Computed values

Calculations on LiCuZnMn₃O₈ (P2₁3, #198) (element: Li) with r2SCAN+U yield an average binding energy per Li atom of 4.12 eV, an average voltage for full Li extraction of 4.12 V, a volume expansion on Li insertion, relative to the empty host of 2.2 %, an energy above competing phases after complete Li removal of 37 meV/atom and a maximum strain on full Li extraction of 3.9 %.